{"formula": "CoPt(101)/CaMg₂Bi₂(0001)", "xc": "r2SCAN+rVV10 with HSE06 band edges", "remark": "this method failed a lab check: a barrier's change between two metals on one substrate", "n-type Schottky barrier height [eV]": 0.512}
{"formula": "Ta₂B(001)/PrOBr(001)", "xc": "r2SCAN+rVV10 with HSE06 band edges", "remark": "this method failed a lab check: a barrier's change between two metals on one substrate; 4f levels left out", "n-type Schottky barrier height [eV]": 1.14, "p-type Schottky barrier height [eV]": 4.23}
{"formula": "Ag(111)/Li₃Sb(111), fit 4", "xc": "r2SCAN+rVV10 with HSE06 band edges", "remark": "this method failed a lab check: a barrier's change between two metals on one substrate", "n-type Schottky barrier height [eV]": 0.644, "p-type Schottky barrier height [eV]": 0.385}
{"formula": "VFe/α-Ga₂O₃(0001) interface", "xc": "r2SCAN with HSE06 band edges", "remark": "this method failed its lab check", "n-type Schottky barrier height [eV]": 0.68, "p-type Schottky barrier height [eV]": 3.94}
{"formula": "GdSi/AlAs(110) interface", "xc": "r2SCAN with HSE06 band edges", "remark": "this method failed a lab check: a barrier's change between two contacts on one III–V crystal; this method failed a lab check: a barrier's change between two nitrides or other such compounds on Si or Ge; 4f levels left out", "n-type Schottky barrier height [eV]": 1.22, "p-type Schottky barrier height [eV]": 0.770}
{"formula": "Fe₂B(001)/XeIF₇(001)", "xc": "r2SCAN+rVV10 with HSE06 band edges", "remark": "this method failed a lab check: a barrier's change between two metals on one substrate", "n-type Schottky barrier height [eV]": 1.18, "p-type Schottky barrier height [eV]": 3.52}
{"formula": "IrO₂(100)/CdZnTe₂(112) [zincblende (110)], fit 3", "xc": "r2SCAN+rVV10 with HSE06 band edges", "remark": "this method failed a lab check: a barrier's change between two metals on one substrate", "n-type Schottky barrier height [eV]": 1.13, "p-type Schottky barrier height [eV]": 0.401}
{"formula": "Ag(111)/SrO(110) interface", "xc": "r2SCAN+rVV10 with HSE06 band edges", "n-type Schottky barrier height [eV]": 2.13}
{"formula": "Cu(001)/SnO₂(110) interface", "xc": "r2SCAN+rVV10 with HSE06 band edges", "n-type Schottky barrier height [eV]": -0.113, "lab value": "Cu on SnO2: Schottky barrier for electrons = 0.47 eV (298 K, photoresponse)"}
{"formula": "PtGe₂(101)/AlSb(110)", "xc": "r2SCAN+rVV10 with HSE06 band edges", "remark": "this method failed a lab check: a barrier's change between two metals on one substrate", "n-type Schottky barrier height [eV]": 1.31, "p-type Schottky barrier height [eV]": 0.244}
{"formula": "R-3m Y2C(0001) on I-42d CuInTe2(103)", "xc": "r2SCAN+rVV10 with HSE06 band edges", "remark": "this method failed a lab check: a barrier's change between two metals on one substrate", "n-type Schottky barrier height [eV]": 0.16, "p-type Schottky barrier height [eV]": 0.67}
{"formula": "Ag(100)/ZnTe(100)", "xc": "r2SCAN+rVV10 with HSE06 band edges", "remark": "this method failed a lab check: a barrier's change between two metals on one substrate", "n-type Schottky barrier height [eV]": 1.28, "p-type Schottky barrier height [eV]": 0.755}
{"formula": "Fm-3m TiN(100) on R-3m Ca2PI(10-14)", "xc": "r2SCAN+rVV10 with HSE06 band edges", "remark": "this method failed a lab check: a barrier's change between two metals on one substrate", "n-type Schottky barrier height [eV]": 0.836, "p-type Schottky barrier height [eV]": 1.49}
{"formula": "NiSi on Si(001), with segregated Sb", "xc": "r2SCAN with HSE06 band edges", "remark": "this method failed its lab check", "n-type Schottky barrier height [eV]": 0.44, "p-type Schottky barrier height [eV]": 0.67}
{"formula": "PtSi on Si(001), with segregated C", "xc": "r2SCAN with HSE06 band edges", "remark": "this method failed its lab check", "n-type Schottky barrier height [eV]": 0.69, "p-type Schottky barrier height [eV]": 0.43}
{"formula": "Y₃Si₅/Si(001) interface, with segregated In", "xc": "r2SCAN with HSE06 band edges", "remark": "this method failed its lab check", "n-type Schottky barrier height [eV]": 0.29, "p-type Schottky barrier height [eV]": 0.82}
{"formula": "I41/amd Sn(110) on Pmc21 AlInN2(010) [wurtzite (10-10)], fit 2", "xc": "r2SCAN+rVV10 with HSE06 band edges", "remark": "this method failed a lab check: a barrier's change between two metals on one substrate", "n-type Schottky barrier height [eV]": 0.638, "p-type Schottky barrier height [eV]": 1.88}
{"formula": "CaAl2 on 6H-SiC(000-1)", "xc": "r2SCAN with HSE06 band edges", "remark": "this method failed its lab check", "n-type Schottky barrier height [eV]": 1.25, "p-type Schottky barrier height [eV]": 1.66}
{"formula": "LaPb₃(110)/CdGeAs₂(110)", "xc": "r2SCAN+rVV10 with HSE06 band edges", "remark": "this method failed a lab check: a barrier's change between two metals on one substrate", "n-type Schottky barrier height [eV]": -0.0253, "p-type Schottky barrier height [eV]": 0.479}
{"formula": "tetragonal YSi₂(001)/CsCl(110)", "xc": "r2SCAN+rVV10 with HSE06 band edges", "remark": "this method failed a lab check: a barrier's change between two metals on one substrate", "n-type Schottky barrier height [eV]": 3.80, "p-type Schottky barrier height [eV]": 2.79}
{"formula": "Fm-3m ScSb(100) on Fm-3m SrS(100)", "xc": "r2SCAN+rVV10 with HSE06 band edges", "remark": "this method failed a lab check: a barrier's change between two metals on one substrate", "n-type Schottky barrier height [eV]": 0.609, "p-type Schottky barrier height [eV]": 2.81}
{"formula": "YB₄(001)/Ba₂HfS₄(001)", "xc": "r2SCAN+rVV10 with HSE06 band edges", "remark": "this method failed a lab check: a barrier's change between two metals on one substrate", "n-type Schottky barrier height [eV]": -0.39, "p-type Schottky barrier height [eV]": 2.01}
{"formula": "Ir(111)/YPO₄(100) interface", "xc": "r2SCAN+rVV10 with HSE06 band edges", "n-type Schottky barrier height [eV]": 4.18}
{"formula": "LuMg(100)/Cu₂HgSiS₄(010)", "xc": "r2SCAN+rVV10 with HSE06 band edges", "remark": "this method failed a lab check: a barrier's change between two metals on one substrate", "n-type Schottky barrier height [eV]": 0.35, "p-type Schottky barrier height [eV]": 1.29}
{"formula": "Fddd TiSi2(111) on P-3m1 MgBe2N2(10-11)", "xc": "r2SCAN+rVV10 with HSE06 band edges", "remark": "this method failed a lab check: a barrier's change between two metals on one substrate", "n-type Schottky barrier height [eV]": 3.58, "p-type Schottky barrier height [eV]": 1.85}
{"formula": "CoSi(100)/SrTiN₂(001)", "xc": "r2SCAN+rVV10 with HSE06 band edges", "remark": "this method failed a lab check: a barrier's change between two metals on one substrate", "n-type Schottky barrier height [eV]": 0.69, "p-type Schottky barrier height [eV]": 1.22}
{"formula": "Os/AlAs(110) interface", "xc": "r2SCAN with HSE06 band edges", "remark": "this method failed a lab check: a barrier's change between two contacts on one III–V crystal; this method failed a lab check: a barrier's change between two nitrides or other such compounds on Si or Ge", "n-type Schottky barrier height [eV]": 0.89, "p-type Schottky barrier height [eV]": 1.11}
{"formula": "Au(111)/ZnSe(111)A, fit 3", "xc": "r2SCAN+rVV10 with HSE06 band edges", "remark": "this method failed a lab check: a barrier's change between two metals on one substrate", "n-type Schottky barrier height [eV]": 1.36, "p-type Schottky barrier height [eV]": 0.979, "lab value": "Au on ZnSe: Schottky barrier for electrons = 1.36 eV (300 K), Schottky barrier for holes = 1.34 eV (interface Fermi level above valence band maximum)"}
{"formula": "YSi(010)/CaCrO₄(100)", "xc": "r2SCAN+rVV10 with HSE06 band edges", "remark": "this method failed a lab check: a barrier's change between two metals on one substrate", "n-type Schottky barrier height [eV]": 0.196, "p-type Schottky barrier height [eV]": 3.36}
{"formula": "BaNbO₃(110)/Ga₂AsP(100) [zincblende (110)]", "xc": "r2SCAN+rVV10 with HSE06 band edges", "remark": "this method failed a lab check: a barrier's change between two metals on one substrate", "n-type Schottky barrier height [eV]": 0.78, "p-type Schottky barrier height [eV]": 0.98}
{"formula": "a-Ca₀.₉Zn₀.₁O/Si gate stack", "xc": "r2SCAN with hybrid band edges", "remark": "a learned potential made the glass; this method failed its lab check", "CBO (Ca0.9Zn0.1O − Si) [eV]": 0.999, "VBO (Si − Ca0.9Zn0.1O) [eV]": 2.68}
{"formula": "W₅Si₃(100)/MnF₂(100)", "xc": "r2SCAN+rVV10 with HSE06 band edges", "remark": "this method failed a lab check: a barrier's change between two metals on one substrate", "n-type Schottky barrier height [eV]": 2.34, "p-type Schottky barrier height [eV]": 2.48}